Computed values

chalcopyrite magnesium silicon arsenide (I-42d) | HSE06 hybrid DFT | density-of-states mass of the holes in HSE06 0.36 mₑ | complexity factor of the holes in HSE06 0.9 | hole mass in HSE06, in the lightest direction 0.25 mₑ | hole mass in HSE06, in the heaviest direction 0.53 mₑ | least vertical distance from the holes' band to the next, near its edge, in HSE06 0.20 eV | assured complexity factor of the holes in HSE06 0.9